Computed values

MS2 run on Pb3CdSe4 in P4/mmm, +1% biaxial strain in the (100) plane finished: theoretical Eg = 0.00 eV
r2SCAN run on Zr2FeAl3 in R-3m finished: electronic density of states near the Fermi level (within about 0.4 eV) = 0.711 states/eV per atom, spin polarization near the Fermi level = 6.87 %, largest on-site spin moment = 2.637 μ_B